Simulation summary

crystal	space group	method	remark	result
IrCo3C	No. 221	LDA	doubtful	unit-cell volume 49.98 Å³; number of formula units Z 1
FeY	No. 166	r2SCAN	-	unit cell volume (hexagonal axes) 283.2 Å³; number of atoms in the cell 12
AuScS2	No. 160	PBEsol	-	unit cell volume (hexagonal axes) 237.8 Å³; number of atoms in the cell 12
WTiO5	No. 15	SevenNet-0 (machine-learned potential)	-	unit cell volume 428.0 Å³; number of atoms in the cell 28
C15 Al2Ca	No. 227	HSE12s	-	cell volume V 515.9 Å³; number of formula units Z 8
WTeO6	P4mm	PBE+U	-	conventional cell volume (Z = 1) 117.5 Å³
MoTiC2	No. 166	PBEsol	-	volume of the unit cell (hexagonal axes) 119.4 Å³; number of formula units Z 3; volume per atom 9.946 Å³
Ga6NbZr	No. 123	r2SCAN	-	cell volume V (Z = 1) 131.2 Å³
Pd(IO3)2 (palladium iodate)	No. 61	r2SCANh	-	cell volume (Z = 4) 544.7 Å³
AuCsS3	No. 11	r2SCAN+rVV10	-	volume of the unit cell 284.4 Å³; number of atoms in the cell 10
InSnSb	P63mc	PBEsol	-	unit cell volume (Z = 2) 173.3 Å³
CaNb2O6	P21/c	r2SCAN	-	unit cell volume 447.5 Å³; number of atoms in the cell 36; volume per atom 12.43 Å³
MgSr2GeN	No. 11	PBEsol	-	cell volume V (Z = 2) 232.3 Å³
Al4Ni2PtCo	No. 99	PBEsol	-	conventional cell volume (Z = 1) 98.14 Å³; volume per atom 12.27 Å³
AgBiSe2	R-3m	r2SCAN+rVV10	-	cell volume V (hexagonal axes) 589.4 Å³; number of atoms in the cell 24
GaSb (gallium antimonide)	No. 123	r2SCAN	-	unit cell volume 101.3 Å³; number of atoms in the cell 4; volume per atom 25.33 Å³
Ga2O3 (gallium oxide)	No. 160	r2SCAN	-	unit cell volume (hexagonal axes) 154.0 Å³; number of formula units Z 3
V5Si3 (pentavanadium trisilicide)	No. 193	r2SCAN	-	volume of the unit cell 209.9 Å³; number of atoms in the cell 16; volume per atom 13.12 Å³
Cd2SrCa	No. 160	r2SCAN	-	conventional cell volume (hexagonal axes) 429.6 Å³; number of formula units Z 3
Sc6Au5Zn	Cmmm	r2SCAN	-	unit-cell volume (24 atoms) 462.5 Å³
InZnMo4C2	No. 187	r2SCAN	-	volume of the conventional unit cell 111.1 Å³; number of atoms in the cell 8
MoClF2	No. 141	r2SCAN+U	-	unit cell volume (Z = 8) 754.6 Å³
SiC (silicon carbide)	No. 205	r2SCAN	-	cell volume V (16 atoms) 159.7 Å³
Nb3TaO8	No. 10	r2SCAN	-	unit cell volume 141.4 Å³; number of atoms in the cell 12
Hf2W3	R-3m	LDA	-	volume of the conventional unit cell (hexagonal axes) 253.4 Å³; number of formula units Z 3
V3Hf3C4	No. 156	MACE-MPA-0 (machine-learned potential)	-	cell volume 132.0 Å³; number of formula units Z 1
SiO2 (silica)	No. 141	r2SCAN	-	volume of the unit cell 102.3 Å³; number of formula units Z 4
GaMg2	No. 141	r2SCAN	-	unit cell volume (24 atoms) 468.7 Å³
GaY3Se2	No. 12	r2SCAN	-	volume of the unit cell (Z = 4) 596.2 Å³; volume per atom 24.84 Å³
Be2ZnO3	No. 36	r2SCAN	-	unit cell volume (24 atoms) 196.6 Å³
CsCl-type PdMg	-	EAM (force field)	-	unit-cell volume 35.90 Å³; number of formula units Z 1
AlGaIn2As4	No. 160	r2SCAN	-	cell volume V (hexagonal axes) 614.0 Å³; number of formula units Z 3